DFT results

| Crystal | Space group | Functional | Volume of the conventional unit cell [Å³] | Number of atoms in the cell |
|---|---|---|---|---|
| hexagonal GeSb4Te7 | P-3m1 | rev-vdW-DF2 | 378.7 | 12 |